Computed values

Formula  Symmetry  Case  Functional  Median free path ℓ of the phonons that carry heat [nm]  Median v_g (heat carriers) [km s⁻¹]  Median relaxation time of heat-carrying phonons [ps]
hafnium zirconium nickel antimonide (Hf2ZrNi4Sb4)  I-42m, tetragonal  absolute temperature 300 K  r²SCAN  91  2.6  26
Ba4TeSe3  Pmmm, orthorhombic  absolute temperature 300 K  r2SCAN+rVV10  30  1.7  16
Cr3B7O13Br  F-43c, cubic  absolute temperature 300 K  r2SCAN+U  54  4.4  15
La2Te4O11  C2/c  at 300 K  r²SCAN  20  2.1  8.0